Simulation summary

NiGe on ZnTe(110) by r2SCAN meta-GGA → specific interfacial energy 1.12 J m⁻²
Rh₃Se₈/c-BN(001) interface by r2SCAN meta-GGA → specific interfacial energy 4.76 J m⁻²
CuAl on 6H-SiC(000-1) by r2SCAN meta-GGA → specific interfacial energy 1.97 J m⁻²
TiAl3 on β-Ga2O3(001) by r2SCAN meta-GGA → specific interfacial energy -2.01 J m⁻²
Cr₃Si/Si(110) interface, with segregated H by r2SCAN meta-GGA → specific interfacial energy 1.64 J m⁻²
Pd/4H-SiC(0001) interface by r2SCAN meta-GGA → specific interfacial energy -0.78 J m⁻²
MoSi₂/Ga₂AsSb(110) interface by r2SCAN meta-GGA → specific interfacial energy 1.62 J m⁻²
YRh/GaAs(100) interface by r2SCAN meta-GGA → specific interfacial energy -0.40 J m⁻²
Sc₃In/Si(100) interface by r2SCAN meta-GGA → specific interfacial energy -0.72 J m⁻²
HfB₂/AlGaAs₂(001) interface by r2SCAN meta-GGA → specific interfacial energy 1.62 J m⁻²
YPt2 on SiGe(001) by r2SCAN meta-GGA → specific interfacial energy -0.02 J m⁻²
HfN/InAlAs₂(110) interface by r2SCAN meta-GGA → specific interfacial energy 1.33 J m⁻²